{"formula": "B1 N1 V3", "sg": "Cmcm", "xc": "GGA-PBEsol", "electron-phonon-coupling-weighted log-average phonon energy [meV]": 36.3, "λ_L (clean limit) [nm]": 64, "clean-limit coherence length [nm]": 783, "λ⟨ω²⟩ [meV²]": 722}